Calculated properties

crystal & space group & functional & result \\
\hline
Ti4NiZn & P4/mmm & PET-OMat-S (machine-learned potential) & cell volume 92.89 Å³; number of formula units Z 1; volume per atom 15.48 Å³ \\
rhombohedral cesium sodium phosphide (CsNa$_{2}$P) & R$\bar{3}$m & GGA-PBEsol & cell volume (hexagonal axes, 12 atoms) 378.2 Å³; volume per atom 31.52 Å³ \\
tetragonal yttrium iron germanide (YFe$_{10}$Ge$_{2}$) & I4/mmm & r²SCAN & cell volume (52 atoms) 706.7 Å³ \\
hexagonal radium strontium hafnium oxide (Ra$_{2}$SrHf$_{3}$O$_{9}$) & P6$_{3}$/mmc & r²SCAN & cell volume 458.1 Å³; number of formula units Z 2 \\
hexagonal zirconium tantalum gallium carbide (ZrTaGaC) & P$\bar{6}$m2 & r²SCAN & cell volume (16 atoms) 248.8 Å³ \\
CuAu-ordered Ga2AsSb & P-4m2 & SCAN & cell volume 102.2 Å³; number of formula units Z 1; volume per atom 25.56 Å³ \\
trigonal Sc$_{2}$O$_{2}$Te & P$\bar{3}$m1 & r²SCAN & cell volume (5 atoms) 79.39 Å³; volume per atom 15.88 Å³ \\
tetragonal La-Ag-Ga compound LaAg$_{2}$Ga$_{2}$ & I4/mmm & r2SCAN+SOC & cell volume (Z = 2) 210.5 Å³ \\
tetragonal niobium telluride (NbTe$_{4}$) & P4/mcc & r2SCAN+rVV10 & cell volume (Z = 2) 294.4 Å³ \\
Ni2NbSn & Fm-3m & B3LYP & cell volume 240.0 Å³; number of atoms in the cell 16; volume per atom 15.00 Å³ \\
rhombohedral sodium uranium sulfide (NaUS$_{4}$) & R$\bar{3}$m & SevenNet-l3i5 (machine-learned potential) & cell volume (hexagonal axes) 412.2 Å³; number of formula units Z 3 \\
tetragonal indium lithium selenide (InLiSe) & P4/mmm & MACE-MPA-0 (machine-learned potential) & cell volume (3 atoms) 79.05 Å³; volume per atom 26.35 Å³ \\
orthorhombic platinum nickel silicide (PtNiSi$_{2}$) & Pmn2$_{1}$ & SevenNet-0 (machine-learned potential) & cell volume 110.3 Å³; number of atoms in the cell 8; volume per atom 13.78 Å³ \\
orthorhombic In$_{2}$AlGaP$_{2}$As$_{2}$ & Ima2 & GGA-PBEsol & cell volume (32 atoms) 769.0 Å³; volume per atom 24.03 Å³ \\
AgCuAl & Cc & PET-OMat-S (machine-learned potential) & cell volume (Z = 4) 177.2 Å³; volume per atom 14.77 Å³ \\
tetragonal Nb-Pt-Cu compound NbPt$_{2}$Cu & P4/mmm & SOGGA & cell volume 58.27 Å³; number of atoms in the cell 4 \\